Within DFT (r2SCAN), Ca3YTe4 (space group Cmmm) is found to have a conventional cell volume of 502.9 Å³ and a number of atoms in the cell of 16.
Within r2SCAN+rVV10, GaSnTe (space group R-3m) is found to have a conventional cell volume (hexagonal axes, Z = 6) of 578.9 Å³ and a volume per atom of 32.16 Å³.
In4AlGaP4Sb2 (space group Cm) was studied in DFT (r2SCAN), where its conventional cell volume (Z = 2) equals 639.1 Å³ and its volume per atom equals 26.63 Å³.
beta-Sn3N4 was studied in MACE-MPA-0 (machine-learned potential), where its conventional cell volume equals 239.0 Å³ and its number of formula units Z equals 2.
PtNb2S4Se2 (space group C2/m) was studied in rVV10, where its conventional cell volume (18 atoms) equals 376.4 Å³.
Within HSE06+D3, BiSe2 (space group P-1) (remark: doubtful) is found to have a conventional cell volume of 177.7 Å³ and a number of atoms in the cell of 6.
Within MACE-MPA-0 (machine-learned potential), Sc2O3 (space group R-3c) is found to have a conventional cell volume (hexagonal axes) of 358.6 Å³, a number of formula units Z of 6 and a volume per atom of 11.95 Å³.
Ac3BeN3 (space group P4/mmm) was studied in DFT (r2SCAN), where its conventional cell volume equals 132.9 Å³ and its number of atoms in the cell equals 7.